formula & symmetry & functional & result \\
\hline
plutonium tetraboride & P4/mbm, No. 127 & r2SCAN meta-GGA & magnetic moment 0.00 μB/formula unit \\
CrZn$_3$O$_6$ & P$\bar{1}$, No. 2 & r2SCAN+rVV10 & magnetic moment 0.00 μB per formula unit \\